formula; symmetry; functional; result
tetragonal Co2 Ga1 Ti2; P4/mbm; r2SCAN meta-GGA; "unscreened plasma energy of free electrons 3.51 eV; least unscreened plasma energy over polarisations 3.11 eV; lowest plasmon 16.17 eV; sunlight absorbed by an opaque piece 41 %; daylight through a 10 nm film 15 %; width of hyperbolic range 0.00 eV"
orthorhombic Al6 Cu6 Mg1; Immm; r2SCAN meta-GGA; "unscreened plasma energy of free electrons 5.30 eV; least unscreened plasma energy over polarisations 5.05 eV; lowest plasmon 15.74 eV; plasmonic quality −ε1/ε2 at 633 nm 0.25; sunlight absorbed by an opaque piece 29 %; daylight through a 10 nm film 15 %"
Ti3CuC; Pm-3m; r2SCAN meta-GGA; "unscreened plasma energy of free electrons 2.88 eV; lowest plasmon 15.40 eV; sunlight absorbed by an opaque piece 49 %; daylight through a 10 nm film 18 %; mean interband ε2 from 800 to 2500 nm 19"
monoclinic Mg1 Pd2 Pt4; C2/m; r2SCAN meta-GGA; "unscreened plasma energy of free electrons 3.35 eV; least unscreened plasma energy over polarisations 2.94 eV; plasmonic quality −ε1/ε2 at 633 nm 0.72; sunlight absorbed by an opaque piece 27 %; daylight through a 10 nm film 19 %; width of hyperbolic range 0.00 eV"
monoclinic B2 Pt2 Y1; C2/c; r2SCAN meta-GGA; "unscreened plasma energy of free electrons 3.36 eV; least unscreened plasma energy over polarisations 2.53 eV; lowest plasmon 15.80 eV; sunlight absorbed by an opaque piece 49 %; daylight through a 10 nm film 34 %; width of hyperbolic range 0.00 eV"
Y2Pd3AuSi4; P-4m2; r2SCAN meta-GGA; "unscreened plasma energy of free electrons 5.25 eV; least unscreened plasma energy over polarisations 4.28 eV; lowest plasmon 17.07 eV; plasmonic quality −ε1/ε2 at 633 nm 0.06; sunlight absorbed by an opaque piece 42 %; daylight through a 10 nm film 34 %"
hexagonal Pd2 Sn3 Y3; P-62m; r2SCAN meta-GGA; "unscreened plasma energy of free electrons 4.22 eV; least unscreened plasma energy over polarisations 3.24 eV; lowest plasmon 14.14 eV; plasmonic quality −ε1/ε2 at 633 nm 0.21; sunlight absorbed by an opaque piece 39 %; daylight through a 10 nm film 30 %"
tetragonal Fe1 Ga2 Rh4 Y1; P4/mmm; r2SCAN meta-GGA; "unscreened plasma energy of free electrons 2.71 eV; least unscreened plasma energy over polarisations 2.56 eV; lowest plasmon 14.37 eV; sunlight absorbed by an opaque piece 46 %; daylight through a 10 nm film 19 %; width of hyperbolic range 0.00 eV"
Pd12AuSn3; P4/mmm; r2SCAN meta-GGA; "unscreened plasma energy of free electrons 3.07 eV; least unscreened plasma energy over polarisations 2.75 eV; plasmonic quality −ε1/ε2 at 633 nm 0.33; sunlight absorbed by an opaque piece 35 %; daylight through a 10 nm film 20 %; width of hyperbolic range 0.00 eV"
monoclinic Au3 Pd4 Zn2; C2/m; r2SCAN meta-GGA; "unscreened plasma energy of free electrons 5.94 eV; least unscreened plasma energy over polarisations 5.11 eV; plasmonic quality −ε1/ε2 at 633 nm 0.43; sunlight absorbed by an opaque piece 35 %; daylight through a 10 nm film 29 %; width of hyperbolic range 0.00 eV"
rhombohedral Au2 Y1 Zn1; R-3m; r2SCAN meta-GGA; "unscreened plasma energy of free electrons 6.73 eV; least unscreened plasma energy over polarisations 5.50 eV; lowest plasmon 12.13 eV; plasmonic quality −ε1/ε2 at 633 nm 1.1; sunlight absorbed by an opaque piece 29 %; daylight through a 10 nm film 42 %"
monoclinic Ga2 La2 Mg3; C2/m; r2SCAN meta-GGA; "unscreened plasma energy of free electrons 3.32 eV; least unscreened plasma energy over polarisations 2.46 eV; lowest plasmon 11.79 eV; plasmonic quality −ε1/ε2 at 633 nm 0.16; sunlight absorbed by an opaque piece 39 %; daylight through a 10 nm film 20 %"
rhombohedral Ba1 Pd2 Zn1; R-3m; r2SCAN meta-GGA; "unscreened plasma energy of free electrons 4.82 eV; least unscreened plasma energy over polarisations 3.23 eV; lowest plasmon 6.32 eV; plasmonic quality −ε1/ε2 at 633 nm 0.14; sunlight absorbed by an opaque piece 44 %; daylight through a 10 nm film 43 %"
SrAuZn2In; Imm2; r2SCAN meta-GGA; "unscreened plasma energy of free electrons 5.89 eV; least unscreened plasma energy over polarisations 5.43 eV; lowest plasmon 10.50 eV; plasmonic quality −ε1/ε2 at 633 nm 0.92; sunlight absorbed by an opaque piece 30 %; daylight through a 10 nm film 31 %"
Dy2Pt7In16; Cmmm; r2SCAN meta-GGA; "unscreened plasma energy of free electrons 4.04 eV; least unscreened plasma energy over polarisations 2.72 eV; lowest plasmon 12.95 eV; sunlight absorbed by an opaque piece 37 %; daylight through a 10 nm film 20 %; width of hyperbolic range 0.00 eV"
Ba4CaAl5Sn; P-6m2; r2SCAN meta-GGA; "unscreened plasma energy of free electrons 2.21 eV; least unscreened plasma energy over polarisations 1.75 eV; lowest plasmon 10.29 eV; sunlight absorbed by an opaque piece 47 %; daylight through a 10 nm film 26 %; width of hyperbolic range 0.00 eV"
hexagonal As1 C1 Ti1 V1; P63mc; r2SCAN meta-GGA; "unscreened plasma energy of free electrons 2.43 eV; lowest plasmon 21.46 eV; plasmonic quality −ε1/ε2 at 633 nm 0.01; sunlight absorbed by an opaque piece 45 %; daylight through a 10 nm film 27 %; width of hyperbolic range 0.00 eV"
MgPdZn11; C2/m; r2SCAN meta-GGA; "unscreened plasma energy of free electrons 6.25 eV; least unscreened plasma energy over polarisations 5.60 eV; lowest plasmon 12.10 eV; plasmonic quality −ε1/ε2 at 633 nm 0.90; sunlight absorbed by an opaque piece 22 %; daylight through a 10 nm film 15 %"
Ca5RhAu4; P4/mmm; r2SCAN meta-GGA; "unscreened plasma energy of free electrons 5.52 eV; least unscreened plasma energy over polarisations 5.38 eV; lowest plasmon 10.86 eV; plasmonic quality −ε1/ε2 at 633 nm 1.1; sunlight absorbed by an opaque piece 31 %; daylight through a 10 nm film 49 %"
monoclinic O5 Sc6; C2/m; r2SCAN meta-GGA; "unscreened plasma energy of free electrons 3.13 eV; least unscreened plasma energy over polarisations 2.83 eV; lowest plasmon 4.34 eV; width of clear window above plasmon 0.00 eV; plasmonic quality −ε1/ε2 at 633 nm 1.5; sunlight absorbed by an opaque piece 29 %"
tetragonal Cu6 La2 P5; I4/mmm; r2SCAN meta-GGA; "unscreened plasma energy of free electrons 3.73 eV; least unscreened plasma energy over polarisations 3.67 eV; lowest plasmon 15.67 eV; sunlight absorbed by an opaque piece 48 %; daylight through a 10 nm film 42 %; width of hyperbolic range 0.00 eV"
monoclinic C2 La2 S1; C2/c; r2SCAN meta-GGA; "unscreened plasma energy of free electrons 2.65 eV; least unscreened plasma energy over polarisations 1.44 eV; lowest plasmon 12.18 eV; plasmonic quality −ε1/ε2 at 633 nm 0.68; sunlight absorbed by an opaque piece 54 %; daylight through a 10 nm film 68 %"
orthorhombic Ca1 S6 Sc4; Cmcm; r2SCAN meta-GGA; "unscreened plasma energy of free electrons 2.73 eV; least unscreened plasma energy over polarisations 0.67 eV; lowest plasmon 1.57 eV; width of clear window above plasmon 0.32 eV; sunlight absorbed by an opaque piece 65 %; daylight through a 10 nm film 86 %"
tetragonal Ca1 Pd8 Pt4; I4/mmm; r2SCAN meta-GGA; "unscreened plasma energy of free electrons 3.99 eV; least unscreened plasma energy over polarisations 3.47 eV; lowest plasmon 7.87 eV; plasmonic quality −ε1/ε2 at 633 nm 0.66; sunlight absorbed by an opaque piece 29 %; daylight through a 10 nm film 24 %"